| crystal | symmetry | method | remark | result |
|---|---|---|---|---|
| Al3P3N8 | P4332 | HSE06 | - | unit cell volume (Z = 4) 459.2 Å³ |
| Ba4PdRh7Cd4 | Cm | PET-OMat-S (machine-learned potential) | - | volume of the conventional unit cell (Z = 2) 851.8 Å³ |
| ZrSi | Fm-3m | PET-OMAD-S (machine-learned potential) | - | unit cell volume (Z = 4) 152.0 Å³ |
| Ti2ZrSiGe5 | C2 | PET-OMAD-S (machine-learned potential) | - | conventional cell volume 288.0 Å³; number of formula units Z 2; volume per atom 16.00 Å³ |
| KCu2H3P2O8F2 | C2/m | r²SCAN+U+rVV10 | - | unit-cell volume 387.7 Å³; number of atoms in the cell 36; volume per atom 10.77 Å³ |
| Sn2ZrS4Te2 | P-3m1 | LDA | - | unit cell volume 215.0 Å³; number of formula units Z 1; volume per atom 23.89 Å³ |
| LiFeAs | P4/nmm | SevenNet-l3i5 (machine-learned potential) | doubtful: it relaxed to a cell whose proportions differ from the given one's by over 8% | cell volume 90.64 Å³; number of formula units Z 2 |
| Lu2(CN2)3 | R-3c | r2SCAN | - | unit-cell volume (hexagonal axes, 66 atoms) 1003 Å³; volume per atom 15.19 Å³ |
| InB3N4 | P-4m2 | optB86b-vdW | - | volume of the unit cell (Z = 1) 62.68 Å³ |
| ScB7P8 | Pmm2 | r²SCAN+D3(BJ) | - | unit cell volume (16 atoms) 264.9 Å³ |
| ScGe | I41/amd | r2SCAN | - | cell volume (Z = 8) 305.1 Å³ |
| B2 MnNi | Pm-3m | r2SCAN | - | unit cell volume 24.92 Å³; number of formula units Z 1 |